[Boltzmann equation in r2SCAN, with Au's mass set to 108] AuAlTe2 [Pna21], temperature: 300, mass of: Au, mass: 108.0: mean phonon Γ/ω at 300 K (r2SCAN BTE, atomic mass of one species altered) = 23.14 %